First-principles data

Task: estimate the r2SCAN+U result for Mg3Fe4Mo6O24 (P-1, No. 2).
Answer: hole effective mass along a direction 10° from [111] 17 m_e and effective hole mass along a direction 15 degrees from the crystallographic b axis 34 m_e